Computed values

## BaAg₂SiSe₂S₂ [C2, no. 5]
r2SCAN + spin-orbit coupling results
valence-band spin-splitting energy: 0.00 meV
coefficient α of the SOC-induced valence-band spin splitting: 0.09 eV Å
spin splitting ΔCB: 0.00 meV

## Rb6CeCl8 [Fm-3m]
r2SCAN+U results
distance between the nearest cerium and chlorine atoms: 2.90 Å
distance between the nearest rubidium and chlorine atoms: 3.33 Å

## SrSnV2O8 [C2/c], holes
HSE06 + spin-orbit coupling results
highest power factor normalised by the relaxation time at 300 K: 12 ×10¹⁰ W/(m K² s)
highest power factor normalised by the relaxation time at 600 K: 20 ×10¹⁰ W/(m K² s)
highest power factor normalised by the relaxation time at 900 K: 22 ×10¹⁰ W/(m K² s)

## TaMoSi [Cmcm]
HSE results
remark: doubtful: it includes the strain energy of another functional's geometry
enthalpy of formation: -0.40 eV per atom

## Ti₃MoCo₂Si₃ (titanium molybdenum cobalt silicide) [Amm2, no. 38], -1% (001) biaxial strain
r²SCAN results
V/N: 13.3 Å^3/atom

## InP (indium phosphide)
r2SCAN+rVV10 results
effective mass of electrons: 0.09 m_e
measured: electron mass 0.08 m_e (zincblende, 298 K)

## LiTaO₃ (lithium tantalum oxide) [Pnma, no. 62], Ni replacing Li (NiLi)
r2SCAN with HSE06 band edges results
remark: further charges may be stable
number of unpaired spins in charge state +3: 0.00
number of unpaired spins in charge state +2: 1
number of unpaired spins in charge state +1: 2
number of unpaired spins in charge state 0: 1

## Fr2TaOCl5 [I4mm]
r2SCAN+rVV10 results
average partial charge on francium by Bader partitioning: 0.90 e
average partial charge on tantalum by Bader partitioning: 2.65 e
average partial charge on oxygen by Bader partitioning: -1.01 e
average partial charge on chlorine by Bader partitioning: -0.69 e

## LiHS [Pmc2₁, no. 26]
evGW0@r2SCAN results
calculated direct band gap: 6.329 eV

## NiFeAl2S5 [R3m]
r2SCAN+rVV10 results
V/N: 16.9 Å^3/atom

## CaHPO3·H2O [P21/c]
r2SCAN+rVV10 results
energy above the ground-state hull: 18 meV/atom
cohesive energy: 4.72 eV per atom
ρ: 2.46 g/cc

## Y4PdAg3 [P4/mmm]
r²SCAN results
electron occupation of the 4d subshell per yttrium atom: 2.1
band center ε_4d − EF of occupied Y states: -1.97 eV
electron occupation of the 4d subshell per palladium atom: 9.3
band center ε_4d − EF of occupied Pd states: -3.30 eV
electron occupation of the 4d subshell per silver atom: 9.7
band center ε_4d − EF of occupied Ag states: -5.24 eV